According to SOGGA, cubic BiCdNa in F-43m has a bulk modulus of 33 GPa.
According to DFT (r2SCAN), Ca2CuSnGeAs in R3m has a bulk modulus of 58 GPa.
According to DFT-PBEsol, Sr3Cu2Mg2P4 in P-3m1 has a bulk modulus of 66 GPa.
At the DFT (r2SCAN) level, orthorhombic CdCa2SrO4 in Cmmm shows a bulk modulus of 116 GPa.
According to DFT-PBEsol, Tc2CuIn8 in P4/mmm has a bulk modulus of 91 GPa.
At the PET-OMAD-S (machine-learned potential) level, Cd3Mg2S3Te2 in I-4m2 shows a bulk modulus of 49 GPa.
According to DFT (r2SCAN), hcp holmium has a bulk modulus of 43 GPa. In experiments on it, the bulk modulus is 39.67 GPa (hcp).
At the MACE-MPA-0 (machine-learned potential) level, rhombohedral HfSc2PbO6 in R3 shows a bulk modulus of 141 GPa.